C2H9Ag2N2S3Sb (Pc), 121Sb Mössbauer spectrum / r2SCAN+rVV10 / isomeric shift of Sb referred to InSb: -1.96 mm/s / e²qQ for Sb: 11.16 mm/s / electric field gradient V_zz at Sb: -25.5 ×10²¹ V/m² / asymmetry parameter of the electric field gradient at Sb: 0.15
triclinic Zn4HfSn3O12 (P-1) / PBEsol / volume: 11.1 A^3/atom
HfRuP (P4/nmm) / r2SCAN / magnetic moment: 0.00 μB per atom
PdTe2 contact to 1L-BiOBr / r2SCAN+rVV10 / unrelaxed work of separation W_sep: 0.218 J/m^2 / interfacial spacing: 3.503 angstrom / contact work function: 4.791 eV / shift of the vacuum level caused by the 2D overlayer: -0.049 eV